Computed values

We ran r²SCAN with HSE06 band edges on V_Ce in ceria (CeO2) in Fm-3m (in the growth that favours it most) and found that its defect formation energy at the valence band maximum (q = -3) is 12.10 eV and its defect formation energy at the valence band maximum (q = -4) is 13.18 eV.